Calculated properties

crystal & space group & system & measured & functional & remark & result \\
\hline
triclinic niobium trisulfide & - & - & NbS3 (type II, P21/m): band gap = 0.38 eV (Peierls gap 2Δ of the charge-density-wave state) & DFT-HSE06 & - & calculated smallest valence-to-conduction band separation at the same k-point 1.40 eV \\
La₈LuIr & Cmcm, orthorhombic & - & - & DFT-r2SCAN & - & volumetric mass density 7.03 g/cm^3; crystal binding energy relative to isolated atoms 4.46 eV atom⁻¹ \\
Nb₂IrCu & Pmm2, orthorhombic & - & - & DFT-r2SCAN & - & average volume per atom 15.4 Å3/atom \\
Na₂CrO₃ & Cmc2₁, orthorhombic & - & - & r2SCAN+U & the magnetic order is undecided & maximum local moment m_max 1.53 μB; saturation magnetisation μ_0M_s 0.29 T; energy of the lowest non-ferromagnetic order relative to the ferromagnetic state 0.2 meV per magnetic atom \\
Cr₃Pt & Pm3̄n, cubic & - & - & time-dependent r2SCAN & - & energy of the dominant peak in the electron energy-loss spectrum from time-dependent DFT 25.6 eV \\
wurtzite aluminum antimonide & P6₃mc, hexagonal & - & AlSb (F-43m): hole mass = 0.4 m_e (mean value) & DFT (LDA) & - & harmonic average of the effective mass of holes over crystal directions 0.214 m0 \\
rhombohedral perovskite mercury titanate & R3c, rhombohedral & - & - & DFT-r2SCAN & - & volumetric mass density 8.54 g/cm^3; decomposition energy (negative if stable) 70 meV atom⁻¹; crystal binding energy relative to isolated atoms 4.82 eV atom⁻¹ \\
AlN (aluminum nitride) & - & - & band gap = 6.2 eV (2H, 300 K) & PBEsol0 & - & calculated bandgap energy 6.22 eV \\
SnGeO₃ & R3̄, rhombohedral & - & - & r2SCAN+rVV10 & - & average volume per atom 14.6 Å3/atom \\
Mg₂Co₅SiB₂ & P4/mbm, tetragonal & - & - & DFT-r2SCAN & - & average volume per atom 10.2 Å3/atom \\
ferruccite (NaBF4) & Cmcm & - & - & DFT-r2SCAN & - & optical permittivity ε_opt 1.77 \\
Zr₂Mo₂CN & I4̄m2, tetragonal & lattice parameters set to Ti₂Mo₂CN values & - & DFT-PBE & - & calculated bandgap energy 0.00 eV \\
L12 LaPd₃ & Pm3̄m, cubic & - & - & DFT-PBEsol & without LO-TO splitting & maximum zone-center phonon frequency (no LO-TO splitting) 160 cm^-1 \\
TlZrN2 & P63/mmc & - & - & DFT-r2SCAN & - & net magnetization 0.00 μB per atom \\
ThTe₂I₂ & C2/m, monoclinic & two-dimensional crystal, 1 ML & - & r2SCAN+D3(BJ) & - & cleavage energy 0.22 J/m2 \\
romarchite (tin monoxide) & - & two-dimensional crystal, thickness of 3 layers & - & DFT (LDA) & - & cleavage energy 0.49 J/m2 \\
Tl₃AsTe₃ & R3m, rhombohedral & - & - & DFT-HSE06 & - & calculated smallest valence-to-conduction band separation at the same k-point 0.45 eV; calculated band gap including spin-orbit coupling 0.17 eV \\
BaCd2 & Fd-3m & - & - & DFT-r2SCAN & - & net magnetization 0.00 μB per atom \\
ZnTiAs₂S₈ & C2, monoclinic & two-dimensional crystal, 1 ML & - & rev-vdW-DF2 & - & cleavage energy 0.28 J/m2 \\
LiClO₃ (lithium chlorate) & R3̄, rhombohedral & - & - & rev-vdW-DF2 & - & net magnetization 0.00 μB per atom \\
Rb₂BeSe₂ & Ibam, orthorhombic & - & - & r2SCAN+rVV10, with polar phonons by Feynman's polaron & - & electron large-polaron effective mass 0.363 m0; Fröhlich polaron mass for holes 3.230 m0 \\
RbAlAs₂S₅ & C2, monoclinic & - & - & r2SCAN+rVV10 & - & volumetric mass density 2.88 g/cm^3; decomposition energy (negative if stable) 19 meV atom⁻¹; crystal binding energy relative to isolated atoms 3.66 eV atom⁻¹ \\
Ta2RuCu & I4/mmm & - & - & DFT (LDA) & - & average volume per atom 14.7 Å3/atom \\
La₂CuSnO₆ & P2₁/c, monoclinic & - & - & DFT-r2SCAN & - & maximum local moment m_max 0.54 μB; saturation magnetisation μ_0M_s 0.00 T; energy of the lowest non-ferromagnetic order relative to the ferromagnetic state -110.3 meV per magnetic atom \\
HfZnPN & R3̄m, rhombohedral & - & - & the learned potential PET-MAD, at its own relaxed structure and not DFT's & - & mean atomic volume of the MLFF-optimized structure 14.81 Å3/atom; formation energy from a machine learning potential at its own optimized geometries -1.079 eV atom⁻¹; formation energy with respect to competing phases, with relaxations and energies from the same ML interatomic potential 61 meV atom⁻¹ \\
IrCuAl & P3m1, trigonal & - & - & DFT-PBEsol & - & formation enthalpy -0.20 eV atom⁻¹ \\
MgCaZnO₃ & P3m1, trigonal & - & - & DFT-PBE & - & effective mass of electrons 0.31 m0 \\
PdIr & P6̄m2, hexagonal & 1:1 superlattice & - & MS2 & doubtful: it includes the strain energy of another functional's geometry & formation enthalpy 0.22 eV atom⁻¹ \\
Ta₂TiC₃ & P3̄m1, trigonal & - & - & DFT-r2SCAN & - & average volume per atom 10.8 Å3/atom \\
Ti₃BPb & Pm3̄m, cubic & lattice parameters set to Sc₃BPb values & - & DFT (LDA) & - & net magnetization 0.00 μB per atom \\
TiPN₃ & Pm, monoclinic & - & - & r2SCAN+rVV10 & - & volumetric mass density 3.18 g/cm^3; decomposition energy (negative if stable) 81 meV atom⁻¹; crystal binding energy relative to isolated atoms 5.58 eV atom⁻¹ \\
CaOsSi3 & I4mm & - & - & DFT-r2SCAN & - & formation enthalpy -0.42 eV atom⁻¹ \\